According to HISS, Na2CsNbO4 (I-42m) (-3% biaxial strain in the (001) plane, other dimensions held) has a min. optical phonon freq. at Γ (imag. as negative) of 96.54 cm⁻¹.
According to DFT (PBEsol), Al2B2GaN5 (Imm2) (at a pressure of 4 GPa) has a min. optical phonon freq. at Γ (imag. as negative) of 180.2 cm⁻¹, a Tr(κL)/3 at 300 K of 63.85 W/(m·K) and a directionally averaged lattice thermal conductivity at 300 K without isotope scattering of 66.78 W/(m·K).
According to HSE06 hybrid DFT, BaPtAs2 (P2/m) has a min. optical phonon freq. at Γ (imag. as negative) of 71.30 cm⁻¹.
At the DFT (PBEsol) level, AlGa2N3 (P3m1) shows a min. optical phonon freq. at Γ (imag. as negative) of 121.5 cm⁻¹, a Tr(κL)/3 at 300 K of 128.4 W/(m·K), a lattice thermal conductivity perpendicular to the c axis at 300 K of 145.0 W/(m·K), a κL along the c axis at 300 K of 95.13 W/(m·K) and a directionally averaged lattice thermal conductivity at 300 K without isotope scattering of 142.3 W/(m·K).
According to MACE-MPA-0 (machine-learned potential), N2O3Si3 (Cmcm) has a min. optical phonon freq. at Γ (imag. as negative) of -25.47 cm⁻¹.
At the MACE-MPA-0 (machine-learned potential) level, β-cristobalite silicon(IV) oxide (I-42d) (+4.5% biaxial strain in (110), no Poisson relaxation) shows a min. optical phonon freq. at Γ (imag. as negative) of 65.51 cm⁻¹.
According to WC, CaS2Sn (P4/mmm) has a min. optical phonon freq. at Γ (imag. as negative) of 67.64 cm⁻¹.
According to HSE06 hybrid DFT, Cu2ZnI4 (I-42m) has a min. optical phonon freq. at Γ (imag. as negative) of 47.05 cm⁻¹.
According to HSE06 hybrid DFT, zinc-blende CdTe (F-43m) (+1.6% uniaxial strain along [110], other dimensions held) has a min. optical phonon freq. at Γ (imag. as negative) of 131.4 cm⁻¹.
When ZnSe (F-43m) is measured, the refractive index is 2.4 (mean value). When ZnSe (phase not stated) is measured, the electronic permittivity is 5.9 (optical dielectric constant). According to r2SCAN meta-GGA, ZnSe (R3m) has a min. optical phonon freq. at Γ (imag. as negative) of 38.02 cm⁻¹, an ε∞ (isotropic average) of 6.319 and a directionally averaged long-wavelength refractive index of 2.514.
According to MACE-MPA-0+D3(BJ) (machine-learned potential), Cl2GaI (C2/m) has a min. optical phonon freq. at Γ (imag. as negative) of 35.85 cm⁻¹.
At the DFT (PBEsol) level, AuTi2W (Ama2) shows a min. optical phonon freq. at Γ (imag. as negative) of 75.50 cm⁻¹, a λe-ph of 0.451 and an electron MFP at 300 K of 3.123 nm.
At the r2SCAN meta-GGA level, zinc fluorotitanate (ZnTiF6) (Fm-3m) shows a min. optical phonon freq. at Γ (imag. as negative) of -43.94 cm⁻¹.
According to DFT (PBEsol), AsBaBiO6Sr (R3) has a min. optical phonon freq. at Γ (imag. as negative) of 54.58 cm⁻¹, an ε∞ (isotropic average) of 5.674, a directionally averaged long-wavelength refractive index of 2.382 and a birefringence (ne − no) of -0.073.
According to DFT (PBEsol), TiV2Ir (F-43m) has a min. optical phonon freq. at Γ (imag. as negative) of 209.5 cm⁻¹, a λe-ph of 0.212 and an electron MFP at 300 K of 11.09 nm.
At the DFT (PBEsol) level, AgIn5Ni2Pd2 (P3m1) shows a min. optical phonon freq. at Γ (imag. as negative) of 53.25 cm⁻¹.